We ran DFT (r2SCAN) on the (001) surface of YAgSe2 (space group P-421m) (12.8 Å film) and found that its calculated VBM–CBM gap is 1.9 eV.
We ran r²SCAN with HSE06 band edges on a native Y interstitial (Y_{i}) in monoclinic YCuSe2 (space group C2/m) (remark: further charges may be stable) and found that its N_unpaired (q = +3) is 0.00, its N_unpaired (q = +2) is 1 and its N_unpaired (q = +1) is 0.00.
When Fe2VBr8 (space group C2/m) is calculated with r²SCAN+U+rVV10, the Bader volume averaged over Fe sites is 12.3 Å3, the Bader volume averaged over V sites is 11.6 Å3 and the Bader volume averaged over Br sites is 35.8 Å3.
When triclinic AgAu2Al2 (space group P-1) is calculated with DFT (r2SCAN), the width of the photon-energy range with hyperbolic dispersion is 0.00 eV and the mean imaginary part of the interband dielectric function from 800 to 2500 nm is 42.
When tetragonal Fr2CuCl5 (space group I4mm) is calculated with hybrid DFT (HSE06), the calculated VBM–CBM gap is 1.1 eV.
When trigonal Fr2HfCl6 (space group P-3m1) is calculated with SG4 (remark: doubtful), the directionally averaged hole effective mass (harmonic mean) is 3.643 m0.
We ran r²SCAN+rVV10 on P-421m BaS3(101) on Fd-3m Ge(111) and found that its W_sep is 0.959 J/m^2, its minimum atom–atom distance between film and substrate is 2.17 angstrom and its interface dipole is -0.565 eV.
We ran r²SCAN+rVV10 on monoclinic sodium hydroxide (NaOH) (space group P2_1/m) (remark: has imaginary modes; without LO-TO splitting) and found that its maximum zone-center phonon frequency (no LO-TO splitting) is 3775 cm⁻¹.
When Y2Co2NiB6 (space group Cmmm) is calculated with DFT (r2SCAN), the shear elastic modulus is 153 GPa, the Young's modulus of elasticity is 367 GPa, the Poisson's ratio is 0.20, the calculated density is 6.10 g/cm3, the bulk modulus is 206 GPa and the universal anisotropy index (5G_V/G_R + K_V/K_R − 6) is 0.07.
We ran HSE06+BSE on ilmenite-type NaNbO3 (space group R-3) and found that its binding energy E_bind of the lowest momentum-direct exciton is 1.269 eV, its lowest bright exciton energy is 4.556 eV and its refractive index n at 589 nm with electron-hole interaction is 2.119.
We ran DFT (r2SCAN) on Tm2Cu(SO4)2(TeO3)2 (space group P-1) (remark: without LO-TO splitting) and found that its maximum zone-center phonon frequency (no LO-TO splitting) is 1186 cm⁻¹.
We ran DFT (r2SCAN) on trigonal SrTiIrO6 (space group P312) (at 600 kelvin) and found that its cubic anharmonicity of the forces at classical thermal amplitudes as a percentage of the harmonic term is 23, its percentage contribution of four-phonon processes to the scattering of heat-carrying phonons is 18 and its tunnelling contribution as a percentage of thermal conductivity is 24.